First-principles data

Formula; Symmetry; System; Method; Remark; Result; measured
Co5Si; Cmmm; -; PBEsol+DMFT; -; electronic specific heat coefficient 46.380 mJ/(mol K²); -
Fe1 Mo1 Y1; R-3m, No. 166; -; r2SCAN; -; "energy above hull (E_hull) 111 meV atom⁻¹; energy of cohesion 4.70 eV per atom; N(EF) 0.85 per eV per atom; band-structure Sommerfeld coefficient γ_band 6.03 mJ/(mol K²); crystal density 7.26 g/cc"; -
CsCl-type cobalt monosilicide (CoSi); -; uniaxial [111] strain of -1%; PBEsol+DMFT; -; electronic specific heat coefficient 6.402 mJ/(mol K²); unstrained CoSi (P213): Sommerfeld coefficient = 1.3 mJ/(mol K²)
A15 tantalum (Ta); -; -; r²SCAN, harmonic; -; "ratio of the frequencies just above and just below the lowest phonon gap in r2SCAN (1 for a gapless spectrum) 1; E_ZPE (r2SCAN) 22.9 meV atom⁻¹; r²SCAN-calculated S_vib at 298 K 40.4 J/(mol K)"; Ta (Im-3m): standard entropy = 41.5 J/(mol K) (298 K)
Al2 Co2 Mn1 Rh2 Ti1; P-4m2, No. 115; -; r2SCAN; -; "energy above hull (E_hull) 33 meV atom⁻¹; energy of cohesion 5.17 eV per atom; N(EF) 0.18 per eV per atom; band-structure Sommerfeld coefficient γ_band 3.36 mJ/(mol K²); crystal density 7.70 g/cc"; -
Al2 Cu2 Hf1 Ni2 V1; P-4m2, No. 115; -; r2SCAN; -; "energy above hull (E_hull) 67 meV atom⁻¹; energy of cohesion 4.79 eV per atom; N(EF) 0.29 per eV per atom; band-structure Sommerfeld coefficient γ_band 5.52 mJ/(mol K²); crystal density 8.29 g/cc; formation energy E_f calculated with spin–orbit coupling (SOC) -0.380 eV per atom"; -
Cs2BaTa6O3Br15; P-31c; -; r²SCAN+rVV10; -; "energy above hull (E_hull) 2 meV atom⁻¹; energy of cohesion 4.81 eV per atom; N(EF) 0.40 per eV per atom; band-structure Sommerfeld coefficient γ_band 25.1 mJ/(mol K²); crystal density 6.20 g/cc; formation energy E_f calculated with spin–orbit coupling (SOC) -1.677 eV per atom"; -
Bi5 La3 Mn1; P63/mcm, No. 193; -; r²SCAN+rVV10; -; "energy of cohesion 4.06 eV per atom; N(EF) 0.39 per eV per atom; band-structure Sommerfeld coefficient γ_band 8.19 mJ/(mol K²); crystal density 9.41 g/cc; formation energy E_f calculated with spin–orbit coupling (SOC) -0.869 eV per atom"; -
C12H22N2O2S2; P-1, No. 2; -; r²SCAN+rVV10; -; "phonon entropy Sph(50 K) 48 J/(mol K); phonon entropy Sph(100 K) 124 J/(mol K); phonon entropy Sph(200 K) 260 J/(mol K); phonon entropy Sph(298 K) 372 J/(mol K); phonon entropy Sph(600 K) 688 J/(mol K); phonon entropy Sph(1000 K) 1024 J/(mol K)"; -
Er1 P1 Pd1; Pnma, No. 62; -; r2SCAN; -; "energy above hull (E_hull) 0.0 meV atom⁻¹; N(EF) 0.02 per eV per atom; band-structure Sommerfeld coefficient γ_band 0.15 mJ/(mol K²); crystal density 9.67 g/cc"; -
non-crystalline Nb78Ge22; -; -; r2SCAN; a learned potential made the glass; "vibrational entropy at 300 K 4.05 k_B per atom; zero-point energy 30.9 meV atom⁻¹"; -
Ca1 N3 Ti2; Immm, No. 71; -; PET-MAD corrected by r²SCAN, by thermodynamic integration; -; "heat of fusion by a potential corrected by DFT 180.0 kJ/mol; ΔV/V on melting (DFT-corrected MLIP) 16.6 %; melting point 2539 K"; -